| compound | space group | theory | remark | result |
|---|---|---|---|---|
| trigonal SnO2 | P3221 | PBE+D3(BJ) | - | unit-cell volume 147.5 Å³; number of atoms in the cell 9; volume per atom 16.39 Å³ |
| wurtzite InSb | P63mc | PBE+D3 | - | unit-cell volume 143.5 Å³; number of formula units Z 2 |
| rhombohedral In4GaN5 | R-3m | GGA-PBEsol | - | unit-cell volume (hexagonal axes) 358.1 Å³; number of formula units Z 3 |
| rhombohedral BaCaAuGa | R3m | r2SCAN+SOC | - | unit-cell volume (hexagonal axes, 12 atoms) 411.6 Å³ |
| In2GaNAs2 | Imm2 | revPBE | - | unit-cell volume (Z = 2) 281.3 Å³ |
| tetragonal LaCuAl5 | P4/mmm | vdW-DF | - | unit-cell volume 144.1 Å³; number of formula units Z 1 |
| D022 NbPd3 | I4/mmm | r²SCAN | - | unit-cell volume (8 atoms) 122.4 Å³ |
| triclinic Ba9Hf7O21(OH)4 | P1 | HSE | - | unit-cell volume (Z = 1) 633.6 Å³ |
| tetragonal Fe4Co3Pt | P4/mmm | PET-OMat-S (machine-learned potential) | - | unit-cell volume (Z = 1) 97.57 Å³ |
| NaAg2As2 | I4/mmm | r²SCAN | - | unit-cell volume (Z = 2) 211.1 Å³; volume per atom 21.11 Å³ |
| cubic K | Fm-3m | vdW-DF2 | - | unit-cell volume (4 atoms) 254.1 Å³; volume per atom 63.53 Å³ |
| tetragonal LaAsO4 | I41/amd | r²SCAN | - | unit-cell volume (Z = 4) 359.7 Å³ |
| cubic LiTiPtIn | F-43m | MACE-MPA-0 (machine-learned potential) | - | unit-cell volume (16 atoms) 257.7 Å³; volume per atom 16.11 Å³ |
| monoclinic MnFeSbO6 | P21/c | r2SCAN+U | - | unit-cell volume 379.8 Å³; number of atoms in the cell 36; volume per atom 10.55 Å³ |
| galena (PbS) | Fm-3m | rVV10 | - | unit-cell volume 219.7 Å³; number of atoms in the cell 8; volume per atom 27.46 Å³ |
| WBSeS2 | R3m | HSE06+D3 | - | unit-cell volume (hexagonal axes) 484.5 Å³; number of atoms in the cell 30 |
| orthorhombic MnVO4 | Cmmm | GGA-PBEsol | - | unit-cell volume 112.2 Å³; number of atoms in the cell 12; volume per atom 9.352 Å³ |
| monoclinic BiSb3SeTe5 | Cm | rev-vdW-DF2 | doubtful: it relaxed to a cell whose proportions differ from the given one's by over 8% | unit-cell volume (Z = 2) 644.4 Å³ |
| trigonal Ta3Ti2WN6 | P3 | LDA | - | unit-cell volume 127.5 Å³; number of formula units Z 1; volume per atom 10.62 Å³ |
| Zr6NiGe2 | P-62m | GGA-PBEsol | - | unit-cell volume (9 atoms) 171.8 Å³ |
| CaZnAl | P-62m | LDA | - | unit-cell volume (9 atoms) 178.6 Å³ |
| tetragonal AuF | I4/mmm | r2SCAN+rVV10 | - | unit-cell volume (Z = 4) 123.3 Å³ |
| tetragonal CaAgPO4 | I-4 | r²SCAN | - | unit-cell volume 231.3 Å³; number of atoms in the cell 14 |
| orthorhombic ZnSiSbAs | I212121 | LDA | - | unit-cell volume (16 atoms) 383.4 Å³ |
| C15 CaAl2 | Fd-3m | GGA-PBEsol | - | unit-cell volume (Z = 8) 501.8 Å³ |
| half-Heusler ScNiBi | - | GGA-PBEsol | - | unit-cell volume (12 atoms) 234.8 Å³; volume per atom 19.57 Å³ |
| trigonal Fe3Co2Ni | P3m1 | PET-OMat-S (machine-learned potential) | not the ground state | unit-cell volume (6 atoms) 65.51 Å³; volume per atom 10.92 Å³ |
| monoclinic Hf5In2 | C2/m | r²SCAN | - | unit-cell volume (14 atoms) 308.1 Å³; volume per atom 22.01 Å³ |
| trigonal Pd2In2Bi | P3m1 | GGA-PBEsol | - | unit-cell volume (Z = 2) 214.6 Å³ |
| hexagonal LaCl3 | P63/mmc | r2SCAN+rVV10 | - | unit-cell volume (Z = 2) 260.4 Å³; volume per atom 32.55 Å³ |
| Pb2HfTiO6 | P4/mmm | SevenNet-l3i5 (machine-learned potential) | - | unit-cell volume 135.0 Å³; number of formula units Z 1 |
| ScGa2CrSe6 | Cm | r2SCAN+rVV10 | - | unit-cell volume (Z = 2) 458.0 Å³ |